Q: What does r²SCAN+SOC give for chalcopyrite AgInSe₂ (remark: The undoped crystal's own electrons and holes change the coefficient by 10 μV/K or more up to 10¹⁸ per cm³ at 600 K and up to 10¹⁹ at 900 K, and the second set's often at heavier doping and lower temperature too. Those values, of which some even have their sign reversed, hang on the gap, and on giving electrons and holes the same relaxation time. r2SCAN usually makes a gap too narrow. HSE06 gives these bands a gap of 0.90 eV)?
A: The intrinsic σ/τ at 300 K is 0.00075 ×10¹⁸ per Ω m s, the intrinsic σ/τ at 600 K is 0.084 ×10¹⁸ per Ω m s and the intrinsic σ/τ at 900 K is 0.52 ×10¹⁸ per Ω m s.

Q: What does DFT-r2SCAN give for a random alloy of Ge1.889Si1.111N4 in P63/m?
A: The V/N is 12 Å³ per atom.

Q: What does r²SCAN+rVV10 give for BaInP in Pnma?
A: The mean on-site force constant Φii of Ba is 65 N/m, the mean on-site force constant Φii of In is 98 N/m and the mean on-site force constant Φii of P is 87 N/m.

Task: estimate the r²SCAN+rVV10 result for the rhombohedral Sb₂Te₂Se (0001)/hexagonal MoSe₂ (0001) interface.
Answer: interface separation energy 0.271 J m⁻², closest atomic contact across the interface 3.64 Å and interfacial dipole -0.0113 eV

Q: What does r²SCAN+D3(BJ) give for BNbO4 in F-43m?
A: The lowest Γ-point phonon frequency excluding acoustic modes (imaginary reported as negative) is -47.58 1/cm, the average electronic part of the relative permittivity is 2.696, the zero-frequency electronic refractive index (directional average) is 1.642 and the signed birefringence (nε − nω) is 0.000.

Task: estimate the AM05 result for Fe₂Pt₃ in I4/mmm.
Answer: total magnetic moment per atom 1.4 μ_B/atom

Task: estimate the DFT-r2SCAN result for BaY₂F₈ in C2/m.
Answer: elastic stiffness constant C44 29.5 GPa, elastic stiffness constant C55 41.8 GPa, elastic stiffness constant C66 19.0 GPa, elastic stiffness constant C15 -0.9 GPa, elastic stiffness constant C25 -11.5 GPa and elastic stiffness constant C35 -16.1 GPa

Task: estimate the r²SCAN+rVV10 result for AgGaAt₄ in I4̄.
Answer: E_hull 0.0 meV atom⁻¹, crystal density 6.84 g/cm^3 and formation energy per atom including spin-orbit coupling -0.209 eV/atom